| compound | space group | theory | result |
|---|---|---|---|
| MoSiC2 | R3m | DFT-PBEsol | unit-cell volume (hexagonal axes) 137.8 Å³; number of formula units Z 3 |
| Hg3Cd2S2Se3 | Cm | DFT-r2SCAN | unit-cell volume (20 atoms) 558.2 Å³; volume per atom 27.91 Å³ |